Task: estimate the r2SCAN result for Mg3Pd4In2 (P-3m1).
Answer: energy above the convex hull 30 meV/atom, E_coh 3.56 eV/atom, N(E_F) 0.35 per eV per atom, unrenormalised electronic heat capacity coefficient 7.38 mJ/(mol K²) and density 7.91 g/cm^3

Q: What does r²SCAN+rVV10 give for ordered YSb0.5As0.5 (R-3m)?
A: The energy above the convex hull is 21 meV/atom, the E_coh is 5.23 eV/atom, the N(E_F) is 0.11 per eV per atom, the unrenormalised electronic heat capacity coefficient is 0.52 mJ/(mol K²), the density is 5.78 g/cm^3 and the DFT+SOC formation energy is -1.599 eV/atom.

Task: estimate the r2SCAN result for PdPt4Zn5 (P4/mmm).
Answer: energy above the convex hull 3 meV/atom, E_coh 4.05 eV/atom, N(E_F) 0.20 per eV per atom, unrenormalised electronic heat capacity coefficient 4.8 mJ/(mol K²), density 14.3 g/cm^3 and DFT+SOC formation energy -0.600 eV/atom

Task: estimate the r2SCAN result for Hf3Cu2Ga4 (C2/m).
Answer: energy above the convex hull 13 meV/atom, E_coh 4.72 eV/atom, N(E_F) 0.37 per eV per atom, unrenormalised electronic heat capacity coefficient 7.92 mJ/(mol K²), density 10.68 g/cm^3 and DFT+SOC formation energy -0.467 eV/atom

Q: What does r2SCAN give for Hf4Zn3Ga (Pmm2)?
A: The energy above the convex hull is 36 meV/atom, the E_coh is 4.40 eV/atom, the N(E_F) is 0.68 per eV per atom, the unrenormalised electronic heat capacity coefficient is 12.72 mJ/(mol K²), the density is 11.2 g/cm^3 and the DFT+SOC formation energy is -0.310 eV/atom.

Task: estimate the r2SCAN result for Rb2GaNp3O12 (R-3m).
Answer: energy above the convex hull 57 meV/atom, E_coh 5.52 eV/atom, N(E_F) 0.57 per eV per atom, unrenormalised electronic heat capacity coefficient 24.1 mJ/(mol K²), density 6.20 g/cm^3 and DFT+SOC formation energy -2.709 eV/atom

Task: estimate the r2SCAN result for TiMnCu4Al2 (P4/mmm).
Answer: energy above the convex hull 15 meV/atom, E_coh 4.10 eV/atom, N(E_F) 0.37 per eV per atom, unrenormalised electronic heat capacity coefficient 6.96 mJ/(mol K²) and density 6.46 g/cm^3

Q: What does r2SCAN give for YScAgAu (F-43m)?
A: The energy above the convex hull is 45 meV/atom, the E_coh is 4.19 eV/atom, the N(E_F) is 0.62 per eV per atom, the unrenormalised electronic heat capacity coefficient is 5.84 mJ/(mol K²), the density is 8.46 g/cm^3 and the DFT+SOC formation energy is -0.601 eV/atom.

Q: What does r2SCAN give for CaAuSi (P63/mmc)?
A: The energy above the convex hull is 39 meV/atom, the E_coh is 4.10 eV/atom, the N(E_F) is 0.44 per eV per atom, the unrenormalised electronic heat capacity coefficient is 3.09 mJ/(mol K²), the density is 6.69 g/cm^3 and the DFT+SOC formation energy is -0.739 eV/atom.

Task: estimate the r2SCAN result for V3CrMn2 (P4/mmm).
Answer: energy above the convex hull 3 meV/atom, E_coh 4.15 eV/atom, N(E_F) 0.40 per eV per atom, unrenormalised electronic heat capacity coefficient 5.58 mJ/(mol K²) and density 6.79 g/cm^3

Q: What does r²SCAN+rVV10 give for ZrTaS4 (P2/m)?
A: The energy above the convex hull is 42 meV/atom, the E_coh is 5.90 eV/atom, the N(E_F) is 0.36 per eV per atom, the unrenormalised electronic heat capacity coefficient is 5.04 mJ/(mol K²), the density is 5.29 g/cm^3 and the DFT+SOC formation energy is -1.458 eV/atom.

Q: What does r2SCAN give for Ba5Zn2 (C2/c)?
A: The energy above the convex hull is 41 meV/atom, the E_coh is 1.96 eV/atom, the N(E_F) is 0.90 per eV per atom, the unrenormalised electronic heat capacity coefficient is 14.84 mJ/(mol K²) and the density is 4.05 g/cm^3.

Q: What does r2SCAN give for YHf2Zn6 (P6/mmm)?
A: The energy above the convex hull is 40 meV/atom, the E_coh is 3.16 eV/atom, the N(E_F) is 0.45 per eV per atom, the unrenormalised electronic heat capacity coefficient is 9.54 mJ/(mol K²), the density is 8.87 g/cm^3 and the DFT+SOC formation energy is -0.302 eV/atom.

Task: estimate the r2SCAN result for MnCu6Ge2 (C2/m).
Answer: energy above the convex hull 95 meV/atom, E_coh 3.76 eV/atom, N(E_F) 0.32 per eV per atom, unrenormalised electronic heat capacity coefficient 6.75 mJ/(mol K²) and density 8.20 g/cm^3

Task: estimate the r²SCAN+U result for Ba4Y2Cu5PdO14 (Fmmm).
Answer: energy above the convex hull 27 meV/atom, N(E_F) 0.18 per eV per atom, unrenormalised electronic heat capacity coefficient 10.9 mJ/(mol K²) and density 6.50 g/cm^3

Q: What does r2SCAN give for YMgGaGe2 (P3m1)?
A: The energy above the convex hull is 3 meV/atom, the E_coh is 3.83 eV/atom, the N(E_F) is 0.12 per eV per atom, the unrenormalised electronic heat capacity coefficient is 1.40 mJ/(mol K²) and the density is 5.02 g/cm^3.